Computed values

Compound & Space group & Theory & Result & lab value \\
\hline
C$_{4}$H$_{11}$N$_{9}$O$_{8}$ & P$\bar{1}$, triclinic & r2SCAN+rVV10 & energy above the convex hull 342 meV/atom; cohesive energy (E$_{coh}$) 4.25 eV/atom; ρ 1.77 g/cc & - \\
K$_{2}$SeBr$_{4}$ & I4/mmm, tetragonal & r2SCAN+rVV10 & energy above the convex hull 33 meV/atom; cohesive energy (E$_{coh}$) 2.68 eV/atom; ρ 3.40 g/cc & - \\
calcium ruthenium nitride Ca$_{7}$RuN$_{6}$ & Pbcn, orthorhombic & r²SCAN & energy above the convex hull 100 meV/atom; cohesive energy (E$_{coh}$) 4.34 eV/atom; ρ 3.46 g/cc & - \\
cesium actinium molybdenum oxide CsAcMo$_{2}$O$_{7}$ & P4/mmm, tetragonal & r2SCAN+U & energy above the convex hull 0.0 meV/atom; ρ 6.46 g/cc; formation enthalpy with spin-orbit coupling -2.554 eV/atom & - \\
intermetallic CaLa$_{4}$Y$_{2}$ & R$\bar{3}$m, rhombohedral & r²SCAN & energy above the convex hull 14 meV/atom; cohesive energy (E$_{coh}$) 3.71 eV/atom; ρ 4.88 g/cc & - \\
Ce$_{2}$Fe$_{2}$O$_{5}$S$_{2}$ & I4/mmm, tetragonal & r²SCAN & energy above the convex hull 130 meV/atom; cohesive energy (E$_{coh}$) 5.72 eV/atom; ρ 5.23 g/cc & - \\
NaBiCdO4 & Imma & r²SCAN & energy above the convex hull 16 meV/atom; cohesive energy (E$_{coh}$) 3.52 eV/atom; ρ 6.41 g/cc; formation enthalpy with spin-orbit coupling -1.199 eV/atom & - \\
CaMnO3 & Cmcm & r2SCAN+U & energy above the convex hull 21 meV/atom; ρ 4.61 g/cc & - \\
magnesium acetylide & P4$_{2}$/mnm, tetragonal & r²SCAN & energy above the convex hull 310 meV/atom; cohesive energy (E$_{coh}$) 5.34 eV/atom; ρ 2.10 g/cc & density = 2.1 g/cm³ (tetragonal) \\
Ag$_{3}$In$_{2}$(AsO$_{4}$)$_{3}$ & C2/c, monoclinic & r²SCAN & energy above the convex hull 0.0 meV/atom; cohesive energy (E$_{coh}$) 4.07 eV/atom; ρ 6.02 g/cc & - \\
PaP$_{2}$O$_{7}$ & P2$_{1}$2$_{1}$2$_{1}$, orthorhombic & r²SCAN & energy above the convex hull 0.0 meV/atom; cohesive energy (E$_{coh}$) 6.16 eV/atom; ρ 3.94 g/cc; formation enthalpy with spin-orbit coupling -2.859 eV/atom & - \\
CsHf$_{2}$(AsO$_{4}$)$_{3}$ & R$\bar{3}$c, rhombohedral & r²SCAN & energy above the convex hull 0.0 meV/atom; cohesive energy (E$_{coh}$) 5.43 eV/atom; ρ 5.15 g/cc; formation enthalpy with spin-orbit coupling -2.313 eV/atom & - \\
calcium zinc tungsten nitride CaZn$_{2}$WN$_{4}$ & Pmn2$_{1}$, orthorhombic & r²SCAN & energy above the convex hull 4 meV/atom; cohesive energy (E$_{coh}$) 4.73 eV/atom; ρ 6.33 g/cc; formation enthalpy with spin-orbit coupling -0.705 eV/atom & - \\
Cs$_{2}$OsCl$_{5}$F & I4mm, tetragonal & r2SCAN+rVV10 & energy above the convex hull 5 meV/atom; cohesive energy (E$_{coh}$) 3.68 eV/atom; ρ 4.25 g/cc; formation enthalpy with spin-orbit coupling -1.720 eV/atom & - \\
bromapatite (Ca$_{5}$(PO$_{4}$)$_{3}$Br) & - & r²SCAN & energy above the convex hull 0.0 meV/atom; cohesive energy (E$_{coh}$) 5.77 eV/atom; ρ 3.37 g/cc & density = 3.376 g/cm³ (apatite, X-ray density, from lattice parameters) \\
thallium silver manganese bromide TlAgMnBr$_{4}$ & P2$_{1}$/m, monoclinic & r2SCAN+U+rVV10 & energy above the convex hull 71 meV/atom; ρ 5.51 g/cc; formation enthalpy with spin-orbit coupling -0.852 eV/atom & - \\
gadolinium plutonium oxide Gd$_{2}$PuO$_{6}$ & P$\bar{3}$m1, trigonal & r²SCAN & energy above the convex hull 16 meV/atom; cohesive energy (E$_{coh}$) 6.48 eV/atom; ρ 9.25 g/cc; formation enthalpy with spin-orbit coupling -3.378 eV/atom & - \\
PbSF & Cmce, orthorhombic & r2SCAN+rVV10 & energy above the convex hull 38 meV/atom; cohesive energy (E$_{coh}$) 3.84 eV/atom; ρ 7.06 g/cc; formation enthalpy with spin-orbit coupling -1.376 eV/atom & - \\
KAlSb4 & Pnma & r2SCAN+rVV10 & energy above the convex hull 0.0 meV/atom; cohesive energy (E$_{coh}$) 2.95 eV/atom; ρ 4.66 g/cc; formation enthalpy with spin-orbit coupling -0.304 eV/atom & - \\
copper manganese oxide Cu$_{2}$MnO$_{5}$ & P$\bar{1}$, triclinic & r2SCAN+U & energy above the convex hull 171 meV/atom; ρ 4.41 g/cc & - \\
CaAgF3 & Cmmm & r²SCAN & energy above the convex hull 121 meV/atom; cohesive energy (E$_{coh}$) 4.41 eV/atom; ρ 4.18 g/cc & - \\
barium gallium selenide Ba$_{3}$Ga$_{2}$Se$_{6}$ & C2/c, monoclinic & r2SCAN+rVV10 & energy above the convex hull 10 meV/atom; cohesive energy (E$_{coh}$) 4.31 eV/atom; ρ 5.16 g/cc & - \\
Fr5CuPoO2 & P4/mmm & r2SCAN+rVV10 & energy above the convex hull 0.0 meV/atom; ρ 6.63 g/cc; formation enthalpy with spin-orbit coupling -1.104 eV/atom & - \\
Cr$_{3}$B$_{7}$O$_{13}$I & F$\bar{4}$3c, cubic & r2SCAN+U & energy above the convex hull 0.0 meV/atom; ρ 4.15 g/cc; formation enthalpy with spin-orbit coupling -2.429 eV/atom & density = 4.13 g/cm³ (cubic boracite, from X-ray cell, X-ray diffraction) \\